Simulation summary

When CuZnCoFeS4 in I-4, tetragonal is calculated with r²SCAN+rVV10, the unit-cell volume is 290.9 Å³ and the number of formula units Z is 2.
We ran optB88-vdW on trisodium phosphide in Pm-3m, cubic and found that its unit-cell volume is 166.8 Å³, its number of atoms in the cell is 4 and its volume per atom is 41.70 Å³.
When K4NpS5 in I4/m is calculated with r²SCAN+rVV10, the volume of the conventional unit cell (Z = 2) is 557.2 Å³.
We ran r²SCAN+D4 on Pt3O4F4 in C2/m, monoclinic and found that its conventional cell volume (22 atoms) is 270.8 Å³ and its volume per atom is 12.31 Å³.
When ZrSc3N4 in Pm-3m is calculated with PET-MAD-S 1.6 (machine-learned potential), the unit cell volume is 91.81 Å³, the number of atoms in the cell is 8 and the volume per atom is 11.48 Å³.
When WMo2Se6 in Cm is calculated with r²SCAN+D4, the unit cell volume (18 atoms) is 376.9 Å³ and the volume per atom is 20.94 Å³.
When HfZrTi2O8 in Pm is calculated with SevenNet-l3i5 (machine-learned potential), the unit cell volume (12 atoms) is 134.1 Å³.
When MgV2O2F8 in C2/m, monoclinic is calculated with rev-vdW-DF2, the conventional cell volume is 369.8 Å³, the number of formula units Z is 2 and the volume per atom is 14.22 Å³.